Computed values

- zincblende indium(III) arsenide (F-43m, #216): r2SCAN electron-phonon coupling λ with 0.1 electrons per atom in r2SCAN 0.47, logarithmic mean energy of the phonons that couple with 0.1 electrons per atom in r2SCAN 7.4 meV, superconducting temperature by anisotropic theory with 0.1 electrons per atom in r2SCAN 0.7 K, superconducting temperature with 0.1 electrons per atom in r2SCAN 0.6 K